Compound; Functional; Remark; Result
Se-P glass (14 at.% P, balance Se); r²SCAN+rVV10; "a learned potential made the glass; this method failed its lab check; its conductivities tend to be low"; Allen-Feldman thermal conductivity at 600 K 0.142 W/(m·K)
aluminum magnesium hafnium yttrium oxide glass (Mg/(Al+Mg+Hf+Y) = 0.24, Hf/(Al+Mg+Hf+Y) = 0.22, Y/(Al+Mg+Hf+Y) = 0.12); r²SCAN+rVV10; "a learned potential made the glass; this method failed its lab check; its conductivities tend to be low"; "Allen-Feldman thermal conductivity at 100 K 0.425 W/(m·K); Allen-Feldman thermal conductivity at 150 K 0.639 W/(m·K); Allen-Feldman thermal conductivity at 200 K 0.802 W/(m·K); Allen-Feldman thermal conductivity at 250 K 0.920 W/(m·K); Allen-Feldman thermal conductivity at 400 K 1.12 W/(m·K); Allen-Feldman thermal conductivity at 500 K 1.18 W/(m·K)"
aluminum yttrium zirconium oxide glass (Y/(Al+Y+Zr) = 0.38, Zr/(Al+Y+Zr) = 0.12); r²SCAN+rVV10; "a learned potential made the glass; this method failed its lab check; its conductivities tend to be low"; "Allen-Feldman thermal conductivity at 100 K 0.470 W/(m·K); Allen-Feldman thermal conductivity at 150 K 0.678 W/(m·K); Allen-Feldman thermal conductivity at 200 K 0.829 W/(m·K); Allen-Feldman thermal conductivity at 250 K 0.937 W/(m·K); Allen-Feldman thermal conductivity at 400 K 1.11 W/(m·K); Allen-Feldman thermal conductivity at 500 K 1.17 W/(m·K)"
Se-Sb glass (18 at.% Sb, balance Se); r²SCAN+rVV10; "a learned potential made the glass; this method failed its lab check; its conductivities tend to be low"; Allen-Feldman thermal conductivity at 600 K 0.140 W/(m·K)
Se-S-Ga glass (30 at.% S and 8 at.% Ga, balance Se); r²SCAN+rVV10; "a learned potential made the glass; this method failed its lab check; its conductivities tend to be low"; Allen-Feldman thermal conductivity at 600 K 0.141 W/(m·K)
amorphous Ti53Ta30Al17 oxide; r²SCAN+rVV10; "a learned potential made the glass; this method failed its lab check; its conductivities tend to be low"; "Allen-Feldman thermal conductivity at 100 K 0.401 W/(m·K); Allen-Feldman thermal conductivity at 150 K 0.583 W/(m·K); Allen-Feldman thermal conductivity at 200 K 0.721 W/(m·K); Allen-Feldman thermal conductivity at 250 K 0.823 W/(m·K); Allen-Feldman thermal conductivity at 400 K 0.997 W/(m·K); Allen-Feldman thermal conductivity at 500 K 1.05 W/(m·K)"
HfSiON glass (19.7 at.% Hf, 14.9 at.% Si, 57.5 at.% O and 7.8 at.% N); r²SCAN+rVV10; "a learned potential made the glass; this method failed its lab check; its conductivities tend to be low"; "Allen-Feldman thermal conductivity at 100 K 0.327 W/(m·K); Allen-Feldman thermal conductivity at 150 K 0.450 W/(m·K); Allen-Feldman thermal conductivity at 200 K 0.544 W/(m·K); Allen-Feldman thermal conductivity at 250 K 0.614 W/(m·K); Allen-Feldman thermal conductivity at 400 K 0.739 W/(m·K); Allen-Feldman thermal conductivity at 500 K 0.782 W/(m·K)"
amorphous Si42Ge27Te31; r²SCAN+rVV10; "a learned potential made the glass; this method failed its lab check; its conductivities tend to be low"; Allen-Feldman thermal conductivity at 600 K 0.193 W/(m·K)
amorphous Sb11Te50Se39; r²SCAN+rVV10; "a learned potential made the glass; this method failed its lab check; its conductivities tend to be low"; Allen-Feldman thermal conductivity at 600 K 0.152 W/(m·K)
C-H-Si-O glass (13 at.% H, 11 at.% Si and 7 at.% O, balance C, 2.649 g/cm3); r²SCAN+rVV10; "a learned potential made the glass; this method failed its lab check; its conductivities tend to be low"; "Allen-Feldman thermal conductivity at 100 K 0.386 W/(m·K); Allen-Feldman thermal conductivity at 150 K 0.673 W/(m·K); Allen-Feldman thermal conductivity at 200 K 0.936 W/(m·K); Allen-Feldman thermal conductivity at 250 K 1.16 W/(m·K); Allen-Feldman thermal conductivity at 400 K 1.62 W/(m·K); Allen-Feldman thermal conductivity at 500 K 1.79 W/(m·K)"
amorphous Hf79Mg16La5 oxide; r²SCAN+rVV10; "a learned potential made the glass; this method failed its lab check; its conductivities tend to be low"; "Allen-Feldman thermal conductivity at 100 K 0.401 W/(m·K); Allen-Feldman thermal conductivity at 150 K 0.558 W/(m·K); Allen-Feldman thermal conductivity at 200 K 0.679 W/(m·K); Allen-Feldman thermal conductivity at 250 K 0.766 W/(m·K); Allen-Feldman thermal conductivity at 400 K 0.907 W/(m·K); Allen-Feldman thermal conductivity at 500 K 0.950 W/(m·K)"
AlSiON glass (24.3 at.% Al, 14.2 at.% Si, 54.7 at.% O and 6.8 at.% N); r²SCAN+rVV10; "a learned potential made the glass; this method failed its lab check; its conductivities tend to be low"; "Allen-Feldman thermal conductivity at 100 K 0.502 W/(m·K); Allen-Feldman thermal conductivity at 150 K 0.775 W/(m·K); Allen-Feldman thermal conductivity at 200 K 0.982 W/(m·K); Allen-Feldman thermal conductivity at 250 K 1.13 W/(m·K); Allen-Feldman thermal conductivity at 400 K 1.40 W/(m·K); Allen-Feldman thermal conductivity at 500 K 1.48 W/(m·K)"
amorphous C78H22 at 1.854 g/cm³; r²SCAN+rVV10; "a learned potential made the glass; this method failed its lab check; its conductivities tend to be low"; Allen-Feldman thermal conductivity at 600 K 1.72 W/(m·K)
aluminum silicon oxide glass (Si/(Al+Si) = 0.25); r²SCAN+rVV10; "a learned potential made the glass; this method failed its lab check; its conductivities tend to be low"; Allen-Feldman thermal conductivity at 600 K 1.64 W/(m·K)
Ge-Si-O glass (cation ratio Ge:Si = 58:42); r²SCAN+rVV10; "a learned potential made the glass; this method failed its lab check; its conductivities tend to be low"; "Allen-Feldman thermal conductivity at 100 K 0.394 W/(m·K); Allen-Feldman thermal conductivity at 150 K 0.501 W/(m·K); Allen-Feldman thermal conductivity at 200 K 0.565 W/(m·K); Allen-Feldman thermal conductivity at 250 K 0.608 W/(m·K); Allen-Feldman thermal conductivity at 400 K 0.684 W/(m·K); Allen-Feldman thermal conductivity at 500 K 0.712 W/(m·K)"
amorphous Ge28Sn8Te64; r²SCAN+rVV10; "a learned potential made the glass; this method failed its lab check; its conductivities tend to be low"; Allen-Feldman thermal conductivity at 600 K 0.151 W/(m·K)
silicon aluminum boron oxide glass (Al/(Si+Al+B) = 0.27, B/(Si+Al+B) = 0.12); r²SCAN+rVV10; "a learned potential made the glass; this method failed its lab check; its conductivities tend to be low"; "Allen-Feldman thermal conductivity at 100 K 0.438 W/(m·K); Allen-Feldman thermal conductivity at 150 K 0.611 W/(m·K); Allen-Feldman thermal conductivity at 200 K 0.734 W/(m·K); Allen-Feldman thermal conductivity at 250 K 0.823 W/(m·K); Allen-Feldman thermal conductivity at 400 K 0.980 W/(m·K); Allen-Feldman thermal conductivity at 500 K 1.04 W/(m·K)"
Se-Sb-Ge-S glass (22 at.% Sb, 20 at.% Ge and 15 at.% S, balance Se); r²SCAN+rVV10; "a learned potential made the glass; this method failed its lab check; its conductivities tend to be low"; "Allen-Feldman thermal conductivity at 100 K 0.145 W/(m·K); Allen-Feldman thermal conductivity at 150 K 0.155 W/(m·K); Allen-Feldman thermal conductivity at 200 K 0.159 W/(m·K); Allen-Feldman thermal conductivity at 250 K 0.161 W/(m·K); Allen-Feldman thermal conductivity at 400 K 0.163 W/(m·K); Allen-Feldman thermal conductivity at 500 K 0.164 W/(m·K)"
HfScZrON glass (23.9 at.% Hf, 10.5 at.% Sc, 3 at.% Zr, 48.8 at.% O and 13.8 at.% N); r²SCAN+rVV10; "a learned potential made the glass; this method failed its lab check; its conductivities tend to be low"; Allen-Feldman thermal conductivity at 600 K 0.992 W/(m·K)
amorphous Hf53Zr34Ti13 oxide; r²SCAN+rVV10; "a learned potential made the glass; this method failed its lab check; its conductivities tend to be low"; Allen-Feldman thermal conductivity at 600 K 1.06 W/(m·K)
ZTO glass (Zn:Sn = 77:23); r²SCAN+rVV10; "a learned potential made the glass; this method failed its lab check; its conductivities tend to be low"; "Allen-Feldman thermal conductivity at 100 K 0.468 W/(m·K); Allen-Feldman thermal conductivity at 150 K 0.601 W/(m·K); Allen-Feldman thermal conductivity at 200 K 0.689 W/(m·K); Allen-Feldman thermal conductivity at 250 K 0.749 W/(m·K); Allen-Feldman thermal conductivity at 400 K 0.839 W/(m·K); Allen-Feldman thermal conductivity at 500 K 0.866 W/(m·K)"
B0.6N0.4:H glass (35 at.% H, 1.960 g/cm3); r²SCAN+rVV10; "a learned potential made the glass; this method failed its lab check; its conductivities tend to be low"; Allen-Feldman thermal conductivity at 600 K 1.48 W/(m·K)
La-Y-Al-O glass (cation ratio La:Y:Al = 73:18:9); r²SCAN+rVV10; "a learned potential made the glass; this method failed its lab check; its conductivities tend to be low"; "Allen-Feldman thermal conductivity at 100 K 0.437 W/(m·K); Allen-Feldman thermal conductivity at 150 K 0.571 W/(m·K); Allen-Feldman thermal conductivity at 200 K 0.654 W/(m·K); Allen-Feldman thermal conductivity at 250 K 0.707 W/(m·K); Allen-Feldman thermal conductivity at 400 K 0.782 W/(m·K); Allen-Feldman thermal conductivity at 500 K 0.802 W/(m·K)"
hafnium zirconium aluminum oxide glass (Zr/(Hf+Zr+Al) = 0.35, Al/(Hf+Zr+Al) = 0.25); r²SCAN+rVV10; "a learned potential made the glass; this method failed its lab check; its conductivities tend to be low"; "Allen-Feldman thermal conductivity at 100 K 0.410 W/(m·K); Allen-Feldman thermal conductivity at 150 K 0.590 W/(m·K); Allen-Feldman thermal conductivity at 200 K 0.727 W/(m·K); Allen-Feldman thermal conductivity at 250 K 0.828 W/(m·K); Allen-Feldman thermal conductivity at 400 K 0.994 W/(m·K); Allen-Feldman thermal conductivity at 500 K 1.05 W/(m·K)"